formula  symmetry  method  result
tetragonal Au1 Mn1 Zn2  I4/mmm  r2SCAN  Mn local moment 4.01 Bohr magnetons; Au local moment 0.05 Bohr magnetons; Zn local moment -0.03 Bohr magnetons
Ca2SnVO6  P21/c  r2SCAN+U  V local moment 0.80 Bohr magnetons
rhombohedral Cr1 Se6 Sn3  R3  r2SCAN+rVV10  Cr local moment 2.82 Bohr magnetons
tetragonal Al4 Co3 Pt1  P4/mmm  r2SCAN  Pt local moment -0.03 Bohr magnetons
VMoCr2  Fm-3m  r2SCAN  V local moment -1.24 Bohr magnetons; Mo local moment -0.59 Bohr magnetons; Cr local moment 1.34 Bohr magnetons
triclinic Cr2 Eu1 O14 P4  P-1  r2SCAN+U  Eu local moment 6.72 Bohr magnetons
trigonal Ca1 Eu2 Po3  P-3m1  r2SCAN+rVV10  Eu local moment 6.93 Bohr magnetons
monoclinic Na3 Te6 Ti2 Y1  C2/m  r2SCAN+rVV10  Ti local moment 0.94 Bohr magnetons
CrNi9Si2  P4/mmm  r2SCAN  Cr local moment 2.28 Bohr magnetons
CoPtGe  P21/m  r2SCAN  Co local moment 1.54 Bohr magnetons; Pt local moment 0.05 Bohr magnetons; Ge local moment -0.05 Bohr magnetons
hexagonal Mn3 Ni1 Sc2  P63/mmc  r2SCAN  Sc local moment -0.24 Bohr magnetons; Ni local moment 0.25 Bohr magnetons
C12H28N6NiS2  P-1  r2SCAN+rVV10  Ni local moment 1.59 Bohr magnetons
monoclinic O9 P2 Sr2 V1  Cc  r2SCAN+U  V local moment 0.75 Bohr magnetons
La5Zn2Bi  I4/mcm  r2SCAN  Zn local moment 0.06 Bohr magnetons